Mo1 N2 Ti3 (C2/m) was studied in r²SCAN+SOC, where its unit cell volume (24 atoms) equals 296.3 Å³.
Ti3AlC2 MAX phase was studied in RPBE, where its conventional cell volume equals 156.2 Å³ and its number of atoms in the cell equals 12.
spinel ZnCr2S4 (Fd-3m) was studied in PET-OMat-S (machine-learned potential), where its conventional cell volume equals 1011 Å³ and its number of formula units Z equals 8.
Within PET-OMAD-S (machine-learned potential), CrB-type ScSi (Cmcm) is found to have a unit cell volume (Z = 4) of 141.0 Å³.
ordered Mg0.25Zn0.75Se (Pm) was studied in r²SCAN, where its unit cell volume equals 189.0 Å³ and its number of atoms in the cell equals 8.
Within r²SCAN+rVV10, Be1 Cu2 Ge1 Se4 (I-42m) is found to have a unit cell volume (Z = 2) of 320.6 Å³ and a volume per atom of 20.04 Å³.
Within GGA-PBEsol, Ac1 Rb2 Te4 Y1 (P2/m) is found to have a unit cell volume (8 atoms) of 312.7 Å³.
Within r²SCAN+rVV10, F7 Nb1 Sc1 (P21) is found to have a unit-cell volume (Z = 2) of 227.2 Å³.
Within r²SCAN+rVV10, Ge1 Mn1 S3 (P-4) is found to have a cell volume V of 1804 Å³ and a number of atoms in the cell of 80.
Within r²SCAN+U+rVV10, Cu2 O1 (P21/m) is found to have a unit cell volume of 227.7 Å³, a number of formula units Z of 6 and a volume per atom of 12.65 Å³.
Within rigid-ion Morse (force field), Ge2 O8 Si1 Zr1 (C2) is found to have a volume of the unit cell (Z = 2) of 466.5 Å³.
Be1 Cd1 Hg2 Te4 (I-4) was studied in r²SCAN, where its volume of the unit cell equals 506.7 Å³, its number of formula units Z equals 2 and its volume per atom equals 31.67 Å³.
Ba2 Nb1 O6 Ti1 (Fm-3m) was studied in GGA-PBE, where its unit-cell volume equals 540.0 Å³ and its number of formula units Z equals 4.
Within SevenNet-0 (machine-learned potential), Hf6 Mo1 N4 Zr1 (Imm2) is found to have a unit cell volume of 365.9 Å³ and a number of formula units Z of 2.
P1 Ru1 Se1 (P21/c) was studied in HSE, where its unit cell volume equals 191.9 Å³ and its number of atoms in the cell equals 12.
Within PET-OMat-S (machine-learned potential), Al2 Cu1 Ni1 (R3m) is found to have a volume of the unit cell (hexagonal axes) of 160.4 Å³ and a number of formula units Z of 3.